First-principles data

When cubic Yb2Ti2O7 in Fd-3m, no. 227 is calculated with optB88-vdW, the unit-cell volume is 1025 Å³, the number of atoms in the cell is 88 and the volume per atom is 11.65 Å³.

We ran HSE on trigonal Ti3TaAl2C2 in P3m1, no. 156 and found that its unit-cell volume (Z = 1) is 110.3 Å³ and its volume per atom is 13.79 Å³.

We ran GGA-PBE on monoclinic CsP2BiSe6 in P21, no. 4 and found that its unit-cell volume is 641.4 Å³, its number of formula units Z is 2 and its volume per atom is 32.07 Å³.

We ran r²SCAN on monoclinic Sc3InN4 in C2/c, no. 15 and found that its unit-cell volume is 376.9 Å³, its number of atoms in the cell is 32 and its volume per atom is 11.78 Å³.

We ran r²SCAN+rVV10 on ThCr2Si2-type BaPd2As2 in I4/mmm and found that its unit-cell volume is 209.2 Å³ and its number of atoms in the cell is 10.

We ran r²SCAN+U on ilmenite-type MnGeO3 in R-3, no. 148 and found that its unit-cell volume (hexagonal axes) is 314.1 Å³ and its number of formula units Z is 6.

When orthorhombic BaGe6 in Cmcm, no. 63 is calculated with HSE, the unit-cell volume (28 atoms) is 670.9 Å³.

We ran PET-MAD-S 1.6 (machine-learned potential) on monoclinic K2PbBr4 in C2/m, no. 12 and found that its unit-cell volume is 508.7 Å³, its number of formula units Z is 2 and its volume per atom is 36.34 Å³.

When cubic CdF2 is calculated with AM05, the unit-cell volume (12 atoms) is 155.3 Å³ and the volume per atom is 12.94 Å³.

When trigonal Y3AsS2 in P-3m1, no. 164 is calculated with r²SCAN+rVV10, the unit-cell volume is 132.5 Å³, the number of atoms in the cell is 6 and the volume per atom is 22.08 Å³.

We ran HSE06+D3(BJ) on monoclinic In2Ga2S3Te in Cm, no. 8 and found that its unit-cell volume is 399.1 Å³, its number of formula units Z is 2 and its volume per atom is 24.94 Å³.

We ran optB86b-vdW on monoclinic La5Se7 in C2/m, no. 12 and found that its unit-cell volume (Z = 2) is 713.8 Å³ and its volume per atom is 29.74 Å³.

We ran GGA-PBEsol on orthorhombic In4Al2P5As in Pmm2, no. 25 and found that its unit-cell volume is 288.2 Å³, its number of formula units Z is 1 and its volume per atom is 24.02 Å³.

When monoclinic Sr3Au2Bi2 in C2/m, no. 12 is calculated with r²SCAN+rVV10, the unit-cell volume is 435.0 Å³ and the number of formula units Z is 2.

When rhombohedral Zn5SSe3Te in R3m, no. 160 is calculated with GGA-PBEsol, the unit-cell volume (hexagonal axes) is 683.0 Å³, the number of formula units Z is 3 and the volume per atom is 22.77 Å³.

When CaSn2Se2S in Amm2 is calculated with mBEEF, the unit-cell volume is 633.3 Å³ and the number of formula units Z is 4.

We ran MACE-MPA-0 (machine-learned potential) on tetragonal RhCu2In in P4/mmm, no. 123 and found that its unit-cell volume (4 atoms) is 58.83 Å³.

When SrWO4 in I41/amd is calculated with r²SCAN+rVV10, the unit-cell volume (24 atoms) is 399.6 Å³.

When orthorhombic RuNiAl2 in Cmmm, no. 65 is calculated with r²SCAN, the unit-cell volume (Z = 4) is 200.4 Å³.

When orthorhombic GaAl2P2As in Imm2, no. 44 is calculated with PET-OMat-S (machine-learned potential), the unit-cell volume is 260.7 Å³ and the number of formula units Z is 2.

When orthorhombic PtZn7Cd in Fmm2, no. 42 is calculated with r²SCAN+rVV10, the unit-cell volume (Z = 4) is 523.3 Å³.

When cubic Zr6PdIn in Pm-3, no. 200 is calculated with GGA-PBEsol, the unit-cell volume (8 atoms) is 164.9 Å³ and the volume per atom is 20.62 Å³.

When cubic LiTlC in F-43m, no. 216 is calculated with PBEsol+D3(BJ), the unit-cell volume (Z = 4) is 161.6 Å³ and the volume per atom is 13.46 Å³.

We ran rev-vdW-DF2 on germanane (GeH) in P-3m1, no. 164 (remark: doubtful: two programs disagree under rev-vdW-DF2) and found that its unit-cell volume is 70.87 Å³ and its number of formula units Z is 2.